Calculations on MoAl5 (space group P6322) with LDA yield a volume of the unit cell (12 atoms) of 178.0 Å³.